Calculated properties

When BaLaCu₂Si₂ (space group P3̄m1) is calculated with DFT-r2SCAN, the V_zz(Si) is -1.40 ×10²¹ V/m² and the electric field gradient asymmetry η at the silicon nucleus is 0.00.